At the HSE06+SOC level, the Hg₀.₁₈₇₅Mg₀.₈₁₂₅S₀.₄₃₇₅Se₀.₁₈₇₅Te₀.₃₇₅/ZnTe heterojunction, pseudomorphic on ZnTe(001) shows an electron barrier from the first layer into the second of 0.759 eV, a hole barrier from the first layer into the second of -0.844 eV, a calculated first layer's gap of 2.074 eV and a calculated second layer's gap of 1.989 eV.

At the HSE06+SOC level, the InₓAl₁₋ₓN (x = 0.125)/GaN heterojunction, pseudomorphic on GaN(101̄0) shows an electron barrier from the first layer into the second of -0.514 eV, a calculated first layer's gap of 4.14 eV and a calculated second layer's gap of 3.22 eV.

At the a dielectric-dependent hybrid+SOC level, the SrZrO₃/SrSnO₃ heterojunction, pseudomorphic on SrSnO₃(001) (remark: this method failed a lab check: barrier for electrons) shows an electron barrier from the first layer into the second of -1.726 eV.

According to HSE06+SOC, the CdTe/CdSe₁₋ₓTeₓ (x = 0.8125) heterojunction, pseudomorphic on CdTe(001) has an electron barrier from the first layer into the second of -0.188 eV, a hole barrier from the first layer into the second of 0.0496 eV, a calculated first layer's gap of 1.27 eV and a calculated second layer's gap of 1.13 eV.